Simulation summary

According to DFT-r2SCAN, Sr2CuPuS5 (Cmc21) has a sizes of spin moments (with spin-orbit coupling, Cu) of 0.16 μB and a sizes of spin moments (with spin-orbit coupling, Pu) of 3.74 μB.